{"formula": "tetragonal Cu2HgSnS4", "sg": "I-42m", "xc": "PET-MAD-S 1.6 (machine-learned potential)", "unit-cell volume [Å³]": 341.4, "number of formula units Z": 2, "volume per atom [Å³]": 21.34}
{"formula": "Hf2SeS", "sg": "Imm2", "xc": "PET-MAD-S 1.6 (machine-learned potential)", "unit-cell volume [Å³]": 145.2, "number of atoms in the cell": 8}
{"formula": "trigonal InGe2SbTe5", "sg": "P3m1", "xc": "r2SCAN+rVV10", "unit-cell volume (9 atoms) [Å³]": 267.6}
{"formula": "tetragonal Ti12Cu3Ni", "sg": "I4/mmm", "xc": "DFT-PBEsol", "unit-cell volume [Å³]": 483.5, "number of formula units Z": 2, "volume per atom [Å³]": 15.11}
{"formula": "orthorhombic Tl2Cu2SnTe4", "sg": "Ibam", "xc": "DFT-r2SCAN", "unit-cell volume (Z = 4) [Å³]": 1106, "volume per atom [Å³]": 30.73}
{"formula": "rhombohedral HgCd3Zn4Te8", "sg": "R3m", "xc": "MACE-MPA-0 (machine-learned potential)", "unit-cell volume (hexagonal axes) [Å³]": 1596, "number of atoms in the cell": 48}
{"formula": "trigonal Hf9Ga2C6", "sg": "P-31m", "xc": "DFT-r2SCAN", "unit-cell volume (Z = 1) [Å³]": 262.1}
{"formula": "Na2Al4O7", "sg": "P-1", "xc": "DFT-r2SCAN", "unit-cell volume (26 atoms) [Å³]": 266.2}
{"formula": "orthorhombic SrCaY4Ag4Au2", "sg": "Imm2", "xc": "HISS", "unit-cell volume [Å³]": 603.2, "number of formula units Z": 2}
{"formula": "orthorhombic SiTe2", "sg": "Ibam", "xc": "PBEsol+D3(BJ)", "remark": "doubtful: it relaxed to a cell whose proportions differ from the given one's by over 8%", "unit-cell volume (12 atoms) [Å³]": 348.1}
{"formula": "Ca6CuGe", "sg": "Pmc21", "xc": "DFT-r2SCAN", "unit-cell volume [Å³]": 521.9, "number of formula units Z": 2}
{"formula": "Hf3Ti3AlIn", "sg": "Pmm2", "xc": "DFT-r2SCAN", "unit-cell volume [Å³]": 154.5, "number of formula units Z": 1}
{"formula": "cubic Cu7Ge", "sg": "Fm-3m", "xc": "vdW-DF", "unit-cell volume [Å³]": 422.9, "number of atoms in the cell": 32, "volume per atom [Å³]": 13.21}
{"formula": "trigonal Hf3TiAl2C2", "sg": "P3m1", "xc": "DFT-PBEsol", "unit-cell volume [Å³]": 125.8, "number of atoms in the cell": 8}
{"formula": "Co2AlSi2", "sg": "P-3m1", "xc": "DFT-PBE", "unit-cell volume [Å³]": 61.86, "number of formula units Z": 1, "volume per atom [Å³]": 12.37}
{"formula": "colquiriite LiCaAlF6", "xc": "DFT-r2SCAN", "unit-cell volume (18 atoms) [Å³]": 207.9}
{"formula": "cubic Ta12SnAu3", "sg": "Fm-3", "xc": "SG4", "unit-cell volume (Z = 4) [Å³]": 1128, "volume per atom [Å³]": 17.63}
{"formula": "cubic Zr8Co7Bi8", "sg": "F-43m", "xc": "DFT-r2SCAN", "unit-cell volume [Å³]": 1880, "number of formula units Z": 4}
{"formula": "perovskite YTiO3", "sg": "Pnma", "xc": "r2SCAN+U", "unit-cell volume (Z = 4) [Å³]": 232.4, "volume per atom [Å³]": 11.62}
{"formula": "hexagonal BaZnOSe", "sg": "P6_3mc", "xc": "r2SCAN+rVV10", "unit-cell volume (Z = 2) [Å³]": 181.1}
{"formula": "hexagonal Sc3Hf3FeBi2", "sg": "P-62m", "xc": "DFT-r2SCAN", "unit-cell volume [Å³]": 204.5, "number of formula units Z": 1, "volume per atom [Å³]": 22.72}
{"formula": "hexagonal SmAuGe", "sg": "P6_3mc", "xc": "DFT-PBE", "unit-cell volume [Å³]": 133.1, "number of formula units Z": 2}
{"formula": "ZnPdP", "sg": "F-43m", "xc": "vdW-DF-cx", "unit-cell volume [Å³]": 188.8, "number of formula units Z": 4}
{"formula": "SbAsP6", "sg": "R3", "xc": "DFT-HSE06", "unit-cell volume (hexagonal axes) [Å³]": 517.5, "number of formula units Z": 3}
{"formula": "LiMgTcSi", "sg": "P4/nmm", "xc": "DFT-r2SCAN", "unit-cell volume (8 atoms) [Å³]": 115.0}
{"formula": "orthorhombic Ca3ScTe4", "sg": "Cmmm", "xc": "r2SCAN+rVV10", "unit-cell volume [Å³]": 477.4, "number of atoms in the cell": 16}
{"formula": "monoclinic Cu2HfSe2S", "sg": "P2_1/m", "xc": "DFT-PBEsol", "unit-cell volume (Z = 2) [Å³]": 231.1}
{"formula": "monoclinic Co5IrTe12", "sg": "C2/m", "xc": "r2SCAN+rVV10", "unit-cell volume (36 atoms) [Å³]": 842.8, "volume per atom [Å³]": 23.41}
{"formula": "tetragonal NbGa3", "sg": "I4/mmm", "xc": "DFT-PBE", "unit-cell volume (8 atoms) [Å³]": 128.7}
{"formula": "triclinic NaAg2F6", "sg": "P1", "xc": "DFT-HSE06", "unit-cell volume [Å³]": 147.0, "number of atoms in the cell": 9}
{"formula": "ZrTiIr6", "sg": "Fm-3m", "xc": "DFT-r2SCAN", "unit-cell volume [Å³]": 478.4, "number of formula units Z": 4, "volume per atom [Å³]": 14.95}
{"formula": "monoclinic ZnSbN", "sg": "Cm", "xc": "r2SCAN+rVV10", "unit-cell volume [Å³]": 280.0, "number of formula units Z": 4}